Calculated properties

At the HSE06 level, NbWRu2Co2 (space group Imm2) shows a cell volume of 168.2 Å³, a number of formula units Z of 2 and a volume per atom of 14.01 Å³.

According to PBE, HfZrSi2O8 (space group I-4) has a cell volume of 240.3 Å³, a number of formula units Z of 2 and a volume per atom of 10.01 Å³.

According to HSE06, In3AlAsSb3 (space group P3m1) has a unit cell volume of 255.4 Å³, a number of formula units Z of 1 and a volume per atom of 31.92 Å³.

At the rev-vdW-DF2 level, AgTe (space group Pnma) shows a unit cell volume (32 atoms) of 836.2 Å³.